First-principles data

- Li2VO2F (C2/m): r2SCAN + spin-orbit coupling magnetic anisotropy energy density 0.20 MJ/m³, magnetic anisotropy energy (MAE) 0.066 meV per magnetic atom
- monoclinic ordered Ge0.4375Si0.5625 (Cm), P_Si center (site 9 of 9), substituted fraction x = 1/27: LDA (remark: doubtful: the result may owe much to the strain of another method's geometry) computed largest energy gap near the Fermi level 0.380 eV
- tetragonal ordered Ge0.5Sn0.5PbC (I-4m2): r2SCAN lowest zone-centre optic mode frequency (negative when imaginary) 39.49 cm⁻¹
- rhombohedral Y4N3 (R-3m), (01-15) face: r2SCAN E_vac − E_F 2.7 eV
- Cs3KMn2Br8 (P-3m1): r2SCAN+U+rVV10 Weiss temperature -4.0 K
- triclinic SnV3O8 (P1): PBEsol+U (remark: signs depend on the cell's orientation) piezoelectric coefficient d11 -0.4 pC/N, piezoelectric coefficient d12 2.1 pC/N, piezoelectric coefficient d13 3.4 pC/N, piezoelectric coefficient d14 -1.2 pC/N, piezoelectric coefficient d15 -9.7 pC/N, piezoelectric coefficient d16 2.6 pC/N
- C12H12N2O8U (P-1): r2SCAN+rVV10 5f orbital population per U atom (occupied states) 2.6, centre of gravity of the occupied U 5f states with respect to the top of the valence band -1.58 eV, 2p orbital population per C atom (occupied states) 2.6, centre of gravity of the occupied C 2p states with respect to the top of the valence band -4.43 eV, 2p orbital population per O atom (occupied states) 4.6, centre of gravity of the occupied O 2p states with respect to the top of the valence band -2.65 eV
- orthorhombic Ba2FeSbS5 (Pnma): r2SCAN+rVV10 E_hull 0.0 meV/atom, cohesive energy 4.49 eV atom⁻¹, mass density 4.27 g/cc, E_form (SOC) -1.424 eV atom⁻¹
- triclinic C8H12N8O5 (P-1): r2SCAN+rVV10 average Bader charge of C 1.37 e, average Bader charge of H 0.50 e, average Bader charge of O -1.26 e, average Bader charge of N -1.33 e
- Cu2ZnSiSe4 (Pmn21), As substituting for Zn, 1 in 4: PBEsol substitution energy E_sub 2.6 eV
- CoMnWO6 (P-31c): r2SCAN+U average on-site harmonic force constant for cobalt 126 N/m, average on-site harmonic force constant for manganese 459 N/m, average on-site harmonic force constant for tungsten 540 N/m, average on-site harmonic force constant for oxygen 245 N/m
- Mn4Co11Ge5 (R-3m): r2SCAN mean Bader basin volume V_Bader of Mn 10.0 Å3, mean Bader basin volume V_Bader of Co 11.3 Å3, mean Bader basin volume V_Bader of Ge 13.3 Å3
- rhombohedral Pb2ScPaS6 (R3): r2SCAN+rVV10 E_hull 36 meV/atom, cohesive energy 4.99 eV atom⁻¹, mass density 5.79 g/cc, E_form (SOC) -1.367 eV atom⁻¹
- orthorhombic K2FeCl5·H2O (Pnma): r2SCAN+U (remark: without LO-TO splitting) maximum zone-center phonon frequency (no LO-TO splitting) 3496 cm⁻¹
- SrEuSi2N4 (I-4): r2SCAN in-plane (ab) hole effective mass 37 m₀
- trigonal PdGeF6 (P-31c), at 300 kelvin: r2SCAN 3rd-order/2nd-order force ratio in percent for thermal displacements with classical statistics 17, % of heat-carrying phonon scattering from 4ph processes 13, off-diagonal contribution to lattice thermal conductivity in percent 5
- Ca4NBr5 (C2/m): r2SCAN+rVV10 electron DOS mass m_de 1.8 m₀, CB effective density of states at 300 K 6.1e+19 cm^-3, E_CB2 − E_CB1 0.32 eV, m_h* 4.9 m₀, valence-band density-of-states effective mass 7.6 m₀, VB effective density of states at 300 K 5.3e+20 cm^-3
- triclinic C8H9N3O2 (P-1): r2SCAN+rVV10 2p orbital population per N atom (occupied states) 3.5, centre of gravity of the occupied N 2p states with respect to the top of the valence band -4.96 eV
- trigonal InTi2N3 (P-3m1): r2SCAN ΔH_f -1.1 eV atom⁻¹
- orthorhombic La5Pt2N2 (Ima2): r2SCAN+rVV10 V/N 25 Å3/atom
- rhombohedral Sc3Rh4Al (R-3m): r2SCAN ε_2 at 3 eV excluding the intraband (Drude) term 7.9, ε_2 at 5 eV excluding the intraband (Drude) term 16
- tetragonal Ca2IrPt3Al4 (P-4m2): r2SCAN minimum Ir–Al interatomic distance 2.47 Å, minimum Pt–Al interatomic distance 2.47 Å, minimum Ca–Al interatomic distance 3.22 Å
- monoclinic GdSbO4 (P21/c): r2SCAN computed band gap 3.2 eV
- LiVRuSi (F-43m): r2SCAN electron band mass 0.60 m₀